Simulation summary

At the r²SCAN level, RuMn3S6 (R-3, no. 148) shows a total spin moment of 11.0 μB/formula unit.
At the BEEF-vdW level, Ni4Pd2RuFeB4 (Amm2, no. 38) (remark: another spin order may be lower) shows a total spin moment of 2.53 μB/formula unit.
At the PBE+U level, VNa3Rb2O4 (Ibam, no. 72) (remark: another spin order may be lower) shows a total spin moment of 2.0 μB/formula unit.
According to MS-B86bl, Os2FeZrB2 (Cmmm, no. 65) (remark: another spin order may be lower) has a total spin moment of 1.89 μB/formula unit.